First-principles data

orthorhombic BiIn₂Ni₆Sb [#25]
functional: DFT-r2SCAN
unit cell volume: 158.2 Å³
number of formula units Z: 1

monoclinic Sr₃Li₄Si₂N₆ [#12]
functional: r2SCAN+rVV10
unit cell volume (Z = 2): 362.1 Å³

trigonal Ga₂InF₉ [#150]
functional: DFT-r2SCAN
unit cell volume: 151.8 Å³
number of formula units Z: 1

orthorhombic Sr₂SbO₆P [#36]
functional: DFT-r2SCAN
unit cell volume: 641.6 Å³
number of formula units Z: 4

tetragonal Mn₂Y₂O₅ [#115]
functional: r2SCAN+U
unit cell volume (Z = 1): 126.4 Å³

hexagonal FeAsO₄ [#181]
functional: r2SCAN+U
unit cell volume: 322.2 Å³
number of atoms in the cell: 18

tetragonal Re₂Nb₈O₇ [#123]
functional: DFT-r2SCAN
unit cell volume (Z = 1): 218.4 Å³

rhombohedral Sc₂Te₃ [#167]
functional: DFT-r2SCAN
unit cell volume (hexagonal axes): 915.5 Å³
number of formula units Z: 6